DFT results

Formula & Symmetry & System & Method & Remark & Computed band gap [eV] & expt. \\
\hline
Hf-Fe-Ga compound HfFeGa$_5$ & P4/mmm & -1.2% uniaxial strain along [100] & PBEsol+DMFT & - & 0.0 & - \\
C1 N7 Ta8 & Fm$\bar{3}$m & - & r2SCAN & - & 0.0 & - \\
HgZn4SeTe4 & Cm & (010) surface, 4.3 Å film & HISS & - & 3.2 & - \\
K2VBr2F4 & Fmmm & - & HSE06 & - & 2.8 & - \\
Ba1 Sb2 Te4 & Pnma & start: r²SCAN & GW (G₀W₀@r2SCAN) & - & 0.7 & - \\
MgRuO$_4$ (magnesium ruthenium oxide) & - & thin film exposing the (001) face, about 10 Å thick (on the ordered crystal's own axes) & HSE06 & doubtful & 0.5 & - \\
Mn5Cr4O12 & P-1 & - & HSE06 & - & 2.4 & - \\
RbCdFe$_2$Cl$_8$ (rubidium cadmium iron chloride) & C2/m & - & r2SCAN+U+rVV10 & - & 0.0 & - \\
Ba1 Ge1 O1 Sr2 & P4/mmm & - & HSE06 & - & 0.0 & - \\
PbNbF6 & Fm-3m & (110) surface, 9.4 Å film & HSE06 & doubtful: a missing or small moment may come from starting with too little spin, or none & 0.0 & - \\
C2 Hf3 N2 Nb1 & P$\bar{6}$m2 & - & HSE06 & - & 0.0 & - \\
Mg$_2$Si (magnesium silicide) & Fm$\bar{3}$m & +1% biaxial strain in the (111) plane & LDA & doubtful: the gap is so narrow that the bands may be crossed or inverted & 0.1 & unstrained Mg2Si (Fm-3m): band gap 0.79 eV \\
Sr-La compound Sr$_8$La & I4/mmm & - & r2SCAN & - & 0.0 & - \\
KMgInAs$_2$ (potassium magnesium indium arsenide) & C2/m & - & HSE06 & - & 1.3 & - \\
C$_3$H$_6$CrN$_2$O$_6$ & P2$_1$/m & -2.25% biaxial strain in the (001) plane & rVV10 & doubtful: the cell isn't fully relaxed & 1.2 & - \\
HfBi2 & Pnnm & - & r2SCAN+rVV10 & - & 0.0 & - \\